First-principles data

Compound & Symmetry & System & Method & Result \\
\hline
tetragonal InGaN2 & I-42d & - & r²SCAN & vib. entropy (50 K) 5.2 J/(mol K); vib. entropy (100 K) 20.0 J/(mol K); vib. entropy (200 K) 50.4 J/(mol K); vib. entropy (298 K) 76.8 J/(mol K); vib. entropy (600 K) 136.0 J/(mol K); vib. entropy (1000 K) 184.0 J/(mol K) \\
Mo3Cr5 & Cmmm & - & r²SCAN & formation energy relative to the convex hull 64 meV/atom; cohesive energy Ec 4.23 eV per atom; density of states at the Fermi level 0.20 per eV per atom; band-structure Sommerfeld coefficient γ_band 3.84 mJ/(mol K²); ρ 7.98 g cm⁻³ \\
trigonal Mo2Zn & P-3m1 & (10-10)-oriented surface, 7.7 Å film & PBEsol+DMFT & linear specific heat coefficient γ 7.575 mJ/(mol K²) \\
tetragonal Nb2Pt3 & I4/mmm & on the lattice of Hf2Pt3 & PBEsol+DMFT & linear specific heat coefficient γ 15.175 mJ/(mol K²) \\
trigonal CaScNi2As2 & P-3m1 & on the lattice of CaYNi2As2 & PBEsol+DMFT & linear specific heat coefficient γ 6.942 mJ/(mol K²) \\
Be3SiO5 & P-1 & - & harmonic phonons in HSE06 (as a correction to r2SCAN's) & upper edge divided by lower edge of the lowest-frequency gap in the HSE06 phonon spectrum (set to 1 without a gap) 1; HSE06 zero-point energy 111.9 meV/atom; S_vib (298 K, HSE06) 85.5 J/(mol K); CV (298 K, harmonic, HSE06) 121.5 J/(mol K) \\
monoclinic Fe5Al2SiB2 & Pm & - & r²SCAN & formation energy relative to the convex hull 85 meV/atom; cohesive energy Ec 4.96 eV per atom; density of states at the Fermi level 0.32 per eV per atom; band-structure Sommerfeld coefficient γ_band 7.5 mJ/(mol K²); ρ 6.28 g cm⁻³ \\
TmH2 & Fm-3m & - & r²SCAN & vib. entropy (50 K) 5.7 J/(mol K); vib. entropy (100 K) 17.1 J/(mol K); vib. entropy (200 K) 32.7 J/(mol K); vib. entropy (298 K) 44.1 J/(mol K); vib. entropy (600 K) 73.8 J/(mol K); vib. entropy (1000 K) 105.0 J/(mol K) \\